DFT results

[GFN1-xTB (tight binding)] GeSi in Fm-3m: unit cell volume = 147.2 Å³, number of formula units Z = 4
[PBE] gallium antimonide: unit cell volume (Z = 4) = 239.0 Å³
[MACE-MPA-0+D3(BJ) (machine-learned potential)] zinc-blende CdS in F-43m: unit cell volume (Z = 4) = 202.5 Å³
[rev-vdW-DF2] GeSb₂SeTe₃ in R3m: unit cell volume (hexagonal axes, Z = 3) = 623.8 Å³, volume per atom = 29.70 Å³
[HSE06+D3] KZnAs in Pnma: unit cell volume = 250.9 Å³, number of formula units Z = 4
[r2SCAN] Fe3Te in Pmmn: unit cell volume = 140.9 Å³, number of formula units Z = 2, volume per atom = 17.61 Å³
[rigid-ion Morse (force field)] delafossite CuAlO2 in R-3m: unit cell volume (hexagonal axes) = 118.1 Å³, number of formula units Z = 3
[PBEsol] PtNiSi in I-4m2: unit cell volume = 82.45 Å³, number of atoms in the cell = 6, volume per atom = 13.74 Å³
[r2SCAN+rVV10] NaReN2 in P63/mmc: unit cell volume = 82.64 Å³, number of atoms in the cell = 8
[WC] CaCdPF in P4/nmm: unit cell volume = 142.4 Å³, number of atoms in the cell = 8, volume per atom = 17.79 Å³
[GFN1-xTB (tight binding)] ordered Al₀.₂₅In₀.₇₅N in P-43m: unit cell volume = 127.8 Å³, number of atoms in the cell = 8
[r2SCAN] HgCdSi₂As₄ in Pc: unit cell volume = 383.5 Å³, number of formula units Z = 2
[PBEsol] CaBi₃ in Pm-3m: unit cell volume = 118.9 Å³, number of formula units Z = 1
[r2SCAN] Co₂WGe₂ in Fmmm: unit cell volume (Z = 4) = 265.1 Å³, volume per atom = 13.25 Å³
[r2SCAN] MgFe₃O₄ in Pm-3m: unit cell volume (8 atoms) = 77.21 Å³, volume per atom = 9.652 Å³
[r2SCAN] CaVO₂ in R-3m: unit cell volume (hexagonal axes) = 137.5 Å³, number of atoms in the cell = 12, volume per atom = 11.46 Å³
[r2SCAN+rVV10] CePrBr₅ in P2₁/m: unit cell volume (Z = 2) = 438.3 Å³
[PBEsol] AlAg in Pm-3m: unit cell volume (2 atoms) = 32.31 Å³
[SevenNet-l3i5 (machine-learned potential)] CdCrSi in C2: unit cell volume (18 atoms) = 315.6 Å³
[r2SCAN] Sc₂IrO₆ in P4₂/mnm: unit cell volume = 210.1 Å³, number of formula units Z = 2
[r2SCAN] Sr2MgCdAs2Se in P2/m: unit cell volume (14 atoms) = 377.6 Å³, volume per atom = 26.97 Å³
[r2SCAN+SOC] Zr₆WPt in I4/mmm: unit cell volume (Z = 2) = 331.5 Å³, volume per atom = 20.72 Å³
[r2SCAN+rVV10] CaBe2Sb2 in P-3m1: unit cell volume (5 atoms) = 109.7 Å³
[PBEsol] Mg2Zn2SSe3 in Cm: unit cell volume = 373.0 Å³, number of formula units Z = 2
[PET-OMat-S (machine-learned potential)] Nb2Ta3 in C2/m: unit cell volume (10 atoms) = 183.0 Å³
[r2SCAN+D3(BJ)] W₃VS₄Te₄ in Pm: unit cell volume = 264.4 Å³, number of formula units Z = 1
[vdW-DF3-opt2] IrSiP in Pmn2₁: unit cell volume (6 atoms) = 91.50 Å³, volume per atom = 15.25 Å³
[AM05] Cu₂ZnCl₄ in P-42m: unit cell volume = 152.3 Å³, number of atoms in the cell = 7
[r2SCAN] CoIr3Sb4S4 in R3: unit cell volume (hexagonal axes) = 654.6 Å³, number of formula units Z = 3
[PBE] Sm2FeGe3 in P6/mmm: unit cell volume = 251.4 Å³, number of formula units Z = 2
[r2SCAN+D3] perovskite rubidium cobalt fluoride: unit cell volume = 68.80 Å³, number of atoms in the cell = 5
[r2SCAN] SrScAu₂ in P4/mmm: unit cell volume (4 atoms) = 92.28 Å³